{"compound": "orthorhombic Pt-Cu compound PtCu₂", "space_group": "Immm", "method": "DFT (PBE)", "unit cell volume [Å³]": 79.59, "number of atoms in the cell": 6}